Simulation summary

Ba1 P15 [P-1], for T = 300 K
functional: r²SCAN+rVV10
remark: metallic, and in good metals electrons carry most of the heat; the lattice part leaves out scattering by electrons, so may be too high
intragranular κ_lat along the a axis (grain size 100 nm): 1.7 W/m·K
b-axis κph within one 100 nm crystallite: 2.9 W/m·K
c-axis κph within one 100 nm crystallite: 0.91 W/m·K

Be3 P2 [P4_2/nmc], for T = 600 K
functional: r²SCAN
intragranular κ_lat along the a axis (grain size 100 nm): 6.7 W/m·K
b-axis κph within one 100 nm crystallite: 6.7 W/m·K
c-axis κph within one 100 nm crystallite: 5.0 W/m·K

Cl1 Lu1 O4 W1 [P-1], for T = 600 K
functional: r²SCAN
intragranular κ_lat along the a axis (grain size 100 nm): 1.2 W/m·K
b-axis κph within one 100 nm crystallite: 1.4 W/m·K
c-axis κph within one 100 nm crystallite: 1.3 W/m·K

Ba2 Hf1 S2 Te2 [I4/mmm], for T = 600 K
functional: r²SCAN+rVV10
intragranular κ_lat along the a axis (grain size 100 nm): 1.5 W/m·K
b-axis κph within one 100 nm crystallite: 1.5 W/m·K
c-axis κph within one 100 nm crystallite: 0.54 W/m·K